| Formula | Symmetry | System | Method | Remark | Result |
|---|---|---|---|---|---|
| monoclinic Sr3Al2As3P | C2, No. 5 | uniaxial strain ε = -1.2% along [100] | DFT (r2SCAN) | - | lowest optical phonon at the zone centre (negative if imaginary) 58.44 cm⁻¹ |
| monoclinic MgAg8Sn2 | C2/m, No. 12 | - | DFT-PBEsol | - | lowest optical phonon at the zone centre (negative if imaginary) 61.49 cm⁻¹ |
| rhombohedral In3Ga5P2As6 | R3m, No. 160 | applied [1-100]–[0001] shear of +3.6% | PET-OMAD-S (machine-learned potential) | - | lowest optical phonon at the zone centre (negative if imaginary) 23.43 cm⁻¹ |
| NaICl6 | R-3 | - | DFT-PBEsol | doubtful | lowest optical phonon at the zone centre (negative if imaginary) 66.03 cm⁻¹ |
| trigonal Mg2CdZnTe4 | P3m1, No. 156 | - | DFT (r2SCAN) | - | lowest optical phonon at the zone centre (negative if imaginary) 25.73 cm⁻¹; mean lattice thermal conductivity at 300 K 5.264 W/(m K); lattice thermal conductivity across the c axis at 300 K 5.832 W/(m K); lattice thermal conductivity along the c axis at 300 K 4.130 W/(m K); mean lattice thermal conductivity at 300 K with a single isotope of each element 5.423 W/(m K) |
| In6N3PAs2 | P31m | at 2 GPa | PET-MAD-S 1.6 (machine-learned potential) | - | lowest optical phonon at the zone centre (negative if imaginary) 63.61 cm⁻¹ |
| tetragonal KSr2Nb3O10 | P4/mmm, No. 123 | - | r2SCAN+D3(BJ)-ATM | - | lowest optical phonon at the zone centre (negative if imaginary) -43.31 cm⁻¹; mean electronic relative permittivity 4.153; long-wavelength refractive index (mean over directions) 2.038; birefringence (extraordinary less ordinary index) -0.178 |
| monoclinic NaLiCdO2 | C2/m, No. 12 | +0.75% (001) biaxial strain | MACE-MPA-0 (machine-learned potential) | - | lowest optical phonon at the zone centre (negative if imaginary) 55.60 cm⁻¹ |